hexagonal Ti2NbC3 (P63/mmc)
functional: r²SCAN
magnetic moment per formula unit: 0.00 μB

HfAuGa2 (P4/mmm)
functional: r²SCAN
magnetic moment per formula unit: 0.00 μB

triclinic RbHg2VBr8 (P-1)
functional: r2SCAN+rVV10
magnetic moment per formula unit: 0.00 μB

MgYCo4 (F-43m)
functional: PBEsol+SOC
magnetic moment per formula unit: 4.54 μB

monoclinic GeTaO4 (C2/c)
functional: r²SCAN
magnetic moment per formula unit: 0.00 μB

cubic TiMnFe4 (F-43m)
functional: AM05
magnetic moment per formula unit: 9.63 μB

monoclinic PtNi2 (P2/m)
functional: GGA-PBEsol
magnetic moment per formula unit: 1.60 μB

cubic Ba4Cu3SnO9 (Pm-3n)
functional: r2SCAN+U
magnetic moment per formula unit: 0.00 μB

Tb5Ge3C (P63/mcm)
functional: r²SCAN
remark: 4f moments left out
magnetic moment per formula unit: 0.00 μB

NiGa2S4 (C2/m)
functional: optB86b-vdW
magnetic moment per formula unit: 0.00 μB

RbGdO2 (R-3m)
functional: DFT-LDA
remark: other calculations of this phase find no net moment
magnetic moment per formula unit: 7.0 μB

orthorhombic BaSrRu2O6 (Imm2)
functional: GGA-PBEsol
remark: another spin order may be lower
magnetic moment per formula unit: 3.35 μB

rhombohedral LiAsF6 (R-3)
functional: HSE
magnetic moment per formula unit: 0.00 μB

tetragonal Hg2SnSiAs4 (I-4)
functional: r²SCAN
magnetic moment per formula unit: 0.00 μB

hexagonal Hf3Ti4 (P63/m)
functional: r²SCAN
magnetic moment per formula unit: 0.00 μB

monoclinic ZrTe3 (P21/m)
functional: vdW-DF-cx
magnetic moment per formula unit: 0.00 μB

tetragonal Hf2MnInBi2 (P4/mmm)
functional: r²SCAN
remark: the magnetic order is undecided
magnetic moment per formula unit: 0.00 μB

cubic BaZn8 (Fm-3m)
functional: r²SCAN
magnetic moment per formula unit: 0.00 μB

W2CoPt4Cu (P4/mmm)
functional: r²SCAN
remark: another spin order may be lower
magnetic moment per formula unit: 3.55 μB

cubic Ba2HfSnO6 (Fm-3m)
functional: HSEsol
magnetic moment per formula unit: 0.00 μB

hexagonal LaRh3ZnSi (P-6m2)
functional: r²SCAN
magnetic moment per formula unit: 0.00 μB

monoclinic Tl2CrV3O8 (C2/m)
functional: PBE+U
remark: another spin order may be lower
magnetic moment per formula unit: 8.86 μB

tetragonal PdPtHg2 (I4/mmm)
functional: r²SCAN
magnetic moment per formula unit: 0.00 μB

triclinic Pr2B4O8ICl (P-1)
functional: r2SCAN+rVV10
remark: 4f moments left out
magnetic moment per formula unit: 0.00 μB